Calculated properties

CuBeAlSi2S7 (space group P61)
functional: DFT-r2SCAN
bulk modulus: 47 GPa

monoclinic C10H11NO8Zn (space group #4)
functional: r2SCAN+rVV10
bulk modulus: 32 GPa

NaCr5Se8 (space group C2/m)
functional: DFT-r2SCAN
bulk modulus: 51 GPa

orthorhombic HfRh6Ga5 (space group #65)
functional: DFT-r2SCAN
bulk modulus: 208 GPa

tetragonal BaPtSnSi2 (space group #107)
functional: DFT-HSE06
bulk modulus: 88 GPa

NiAgIn2 (space group Imm2)
functional: DFT-r2SCAN
bulk modulus: 81 GPa

tetragonal MnRhIr2 (space group #123)
functional: DFT-r2SCAN
bulk modulus: 265 GPa

tetragonal HfNi6Sn (space group #123)
functional: PET-OMat-S (machine-learned potential)
bulk modulus: 179 GPa